Simulation summary

Within DFT (r2SCAN), PbZrV2O8 (space group P-3m1) is found to have an electrons per atom (filled shells, V 3d) of 2.9, a band centre from the valence band top (filled shells, V 3d) of -2.88 eV, an electrons per atom (filled shells, O 2p) of 4.8 and a band centre from the valence band top (filled shells, O 2p) of -1.92 eV.
HfReSi2 (space group Pbam, No. 55) was studied in DFT (r2SCAN), where its electrons per atom (filled shells, Hf 5d) equals 3.2, its band centre from the Fermi level (filled shells, Hf 5d) equals -3.25 eV, its electrons per atom (filled shells, Re 5d) equals 6.2, its band centre from the Fermi level (filled shells, Re 5d) equals -3.28 eV, its electrons per atom (filled shells, Si 3p) equals 2.8 and its band centre from the Fermi level (filled shells, Si 3p) equals -4.31 eV.
Within r2SCAN+U, Rb2MoF7 (space group Pmn2_1, No. 31) is found to have an electrons per atom (filled shells, Rb 4p) of 6.0, a band centre from the valence band top (filled shells, Rb 4p) of -8.79 eV, an electrons per atom (filled shells, Mo 4d) of 3.1, a band centre from the valence band top (filled shells, Mo 4d) of -5.28 eV, an electrons per atom (filled shells, F 2p) of 5.6 and a band centre from the valence band top (filled shells, F 2p) of -3.93 eV.
Within r2SCAN+rVV10, Ni2In-type Rb2S (space group P63/mmc) is found to have an electrons per atom (filled shells, Rb 4p) of 6.0, a band centre from the valence band top (filled shells, Rb 4p) of -11.22 eV, an electrons per atom (filled shells, S 3p) of 5.4 and a band centre from the valence band top (filled shells, S 3p) of -0.62 eV.